Computed values

- Pd2GaAlOs4As4Te6 (P-1): r²SCAN+rVV10 total magnetic moment 0.00 μB per formula unit
- Rb2Ni3NpS6 (Fmmm, #69): r2SCAN total magnetic moment 3.0 μB per formula unit
- NbMnGe (P-62m, #189): r2SCAN total magnetic moment 0.00 μB per formula unit
- LiMg6ScO8 (P4/mmm, #123): r2SCAN total magnetic moment 0.00 μB per formula unit
- Sr2HfMnO6 (P4/mmm, #123): PBE+U (remark: not the ground state) total magnetic moment 3.28 μB per formula unit
- Fe3PtCo2 (P4/mmm, #123): PBEsol (remark: another spin order may be lower) total magnetic moment 12.15 μB per formula unit
- Y2Co3Zn14 (R-3m, #166): r2SCAN total magnetic moment 0.00 μB per formula unit
- Li4Mo4N7 (R3m): r2SCAN total magnetic moment 0.00 μB per formula unit
- SrCa7Sn4Se16 (C2/m, #12): HSEsol total magnetic moment 0.00 μB per formula unit
- TiCo5Ga2 (I4/mmm, #139): r2SCAN total magnetic moment 6.99 μB per formula unit
- K2CuF4 (C2/m, #12): PBE (remark: another spin order may be lower) total magnetic moment 1.00 μB per formula unit
- Pb2TiVO6 (P4mm, #99): r²SCAN+U total magnetic moment 0.00 μB per formula unit
- Li2Mg3SnB4 (P-3m1, #164): r2SCAN total magnetic moment 0.00 μB per formula unit
- Li3Nb2V5Pd4 (Pmma, #51): r2SCAN (remark: the magnetic order is undecided) total magnetic moment 0.00 μB per formula unit
- NbMoTi2O8 (C222): LAK (remark: another spin order may be lower) total magnetic moment 3.00 μB per formula unit
- YFe2Br (P-3m1, #164): r²SCAN+rVV10 (remark: the magnetic order is undecided) total magnetic moment 4.33 μB per formula unit